Computed values

## Hf2TaInC2 (P63/mmc)
DFT (r2SCAN) results
shear modulus: 121 GPa
Young's modulus: 295 GPa
Poisson ratio: 0.22
density: 12.3 g/cm³
hydrostatic bulk modulus: 173 GPa
universal anisotropy index: 0.05

## Sc11Se12 (Cmmm)
DFT (r2SCAN) results
shear modulus: 47 GPa
Young's modulus: 117 GPa

## orthorhombic perovskite cesium calcium iodide
r2SCAN+rVV10 results
shear modulus: 7.8 GPa
Young's modulus: 20.3 GPa
Poisson ratio: 0.31
density: 4.13 g/cm³
hydrostatic bulk modulus: 17.7 GPa
universal anisotropy index: 0.73
experimental value: density 4.1 g/cm³ (single crystal)

## AgBiO₂ (P6₃/mmc)
DFT (r2SCAN) results
shear modulus: 18.4 GPa
Young's modulus: 52.0 GPa
Poisson ratio: 0.41
density: 7.88 g/cm³
hydrostatic bulk modulus: 94.1 GPa
universal anisotropy index: 4.2

## Ba₂Pt₂Cu (Immm)
DFT (r2SCAN) results
shear modulus: 23.2 GPa
Young's modulus: 62.0 GPa
Poisson ratio: 0.33
density: 9.63 g/cm³
hydrostatic bulk modulus: 61.9 GPa
universal anisotropy index: 0.55

## YMnSi (P4/nmm)
DFT (r2SCAN) results
shear modulus: 66 GPa
Young's modulus: 157 GPa

## NiCo₂Te₆ (P3̄1m)
r2SCAN+rVV10 results
shear modulus: 22.8 GPa
Young's modulus: 59.7 GPa
Poisson ratio: 0.31
density: 7.71 g/cm³
hydrostatic bulk modulus: 44.3 GPa
universal anisotropy index: 2.1

## PbEr₂S₄ (Pnma)
DFT (r2SCAN) results
shear modulus: 30.6 GPa
Young's modulus: 78.4 GPa
Poisson ratio: 0.28
density: 6.59 g/cm³
hydrostatic bulk modulus: 59.3 GPa
universal anisotropy index: 0.53
experimental value: PbEr2S4 (orthorhombic, Cmc21): density 6.616 g/cm³ (X-ray density)